First-principles data

[r2SCAN+rVV10] AgAlSeTe [I2_12_12_1]: calculated minimum direct energy gap = 1.59 eV
[DFT (r2SCAN)] Ir6Si4Sr [P-6m2]: interband imaginary permittivity ε″ at 3 eV = 15, interband imaginary permittivity ε″ at 5 eV = 9.1
[DFT (r2SCAN)] Nd(SO4)Cl [P21/c]: electron effective mass along b = 1.3 m0, effective mass of electrons at an angle of 17° to [101] = 1.5 m0, effective mass of electrons at an angle of 2° to [10−1] = 1.8 m0
[r2SCAN+rVV10] C11H9ClN2O2 [P-1]: electric field gradient Vzz at Cl = 34.4 ×10²¹ V/m², (Vxx − Vyy)/Vzz at the Cl site = 0.11, absolute value of the nuclear quadrupole coupling constant of chlorine = 67.9 MHz, position of the highest-frequency peak in the chlorine NQR spectrum = 34.0 MHz
[r2SCAN+SOC] GeRuS [Pmn2_1], electrons as charge carriers (remark: The undoped crystal's own electrons and holes change the coefficient by 10 μV/K or more up to 10¹⁸ per cm³ at 600 K and up to 10¹⁹ at 900 K, and the second set's often at heavier doping and lower temperature too. Those values hang on the gap, and on giving electrons and holes the same relaxation time. r2SCAN usually makes a gap too narrow. HSE06 gives these bands a gap of 1.34 eV): maximum PF/τ at room temperature with a Seebeck coefficient of at least 100 μV/K in magnitude = 12 ×10¹⁰ W/(m K² s)
[DFT (r2SCAN)] V2MnAl [Immm]: C11 = 146 GPa, C12 = 57.6 GPa, C13 = 71.3 GPa, C22 = 241 GPa, C23 = 21.8 GPa, C33 = 204 GPa
[DFT (r2SCAN)] NiAs (nickel arsenide) [P-6m2]: density of electronic states at εF = 0.56 per eV per atom
[DFT (r2SCAN)] Hf4RhZn [P4/mmm]: hafnium 5d occupation number per atom = 3.1, hafnium 5d band centre (filled states only, Fermi level at zero) = -1.85 eV, rhodium 4d occupation number per atom = 8.3, rhodium 4d band centre (filled states only, Fermi level at zero) = -3.13 eV, zinc 3d occupation number per atom = 9.9, zinc 3d band centre (filled states only, Fermi level at zero) = -7.37 eV
[N12-SX] CdMgO7Zn5 [R3m]: calculated largest energy gap near the Fermi level = 2.147 eV, calculated HOMO-LUMO energy gap ΔEHL = 2.147 eV
[DFT (r2SCAN)] Cu74Ti26 glass (at.%) (remark: a learned potential made the glass; some cells are partly ordered): specific heat capacity in the harmonic approximation at 100 K = 0.257 J g⁻¹ K⁻¹, specific heat capacity in the harmonic approximation at 150 K = 0.330 J g⁻¹ K⁻¹, specific heat capacity in the harmonic approximation at 200 K = 0.364 J g⁻¹ K⁻¹, specific heat capacity in the harmonic approximation at 250 K = 0.383 J g⁻¹ K⁻¹, specific heat capacity in the harmonic approximation at room temperature = 0.393 J g⁻¹ K⁻¹, specific heat capacity in the harmonic approximation at 400 K = 0.404 J g⁻¹ K⁻¹
[DFT (r2SCAN)] Ga2InZn2 [P4/mbm]: electric field gradient Vzz at Zn = -2.07 ×10²¹ V/m², (Vxx − Vyy)/Vzz at the Zn site = 0.23, absolute value of the nuclear quadrupole coupling constant of zinc = 6.11 MHz, position of the highest-frequency peak in the zinc NQR spectrum = 1.81 MHz, electric field gradient Vzz at In = -3.60 ×10²¹ V/m², (Vxx − Vyy)/Vzz at the In site = 0.00
[r2SCAN+rVV10 shifted to the HSE06 gap] AcCe2Na3S6 [C2/m]: direct optical absorption onset E_onset at 1 μm⁻¹ = 3.11 eV, calculated blueshift of the absorption onset from the bandgap = 0.05 eV, direct optical absorption onset E_onset at 10 μm⁻¹ = 5.34 eV, α_direct at λ = 589 nm = 0.00 per μm, ideal solar cell efficiency η (thickness L = 0.5 μm, direct absorption) = 2.8 %
[DFT (r2SCAN)] Ca2Ni2GeSi [P4mm]: unscreened Drude plasma energy = 4.27 eV, minimum Drude plasma frequency over polarization directions = 2.78 eV, lowest plasmon excitation energy = 13.95 eV, solar absorptance at zero transmittance = 46 %, visible transmittance T_vis at a film thickness of 10 nm = 35 %, spectral extent of optical hyperbolicity = 0.00 eV
[MACE-MPA-0 (machine-learned potential)] Al3CuNi2Y3 [P-62m] (remark: without LO-TO splitting): highest Γ-point phonon frequency = 260 cm^-1
[DFT (r2SCAN)] PtRb6Sn [Amm2]: total spin moment (SOC included) = 0.21 μB per formula unit
[DFT (r2SCAN)] Ba3Bi4O9 [R32] (remark: doubtful: it includes the strain energy of another functional's geometry): formation energy per atom = -1.9 eV atom⁻¹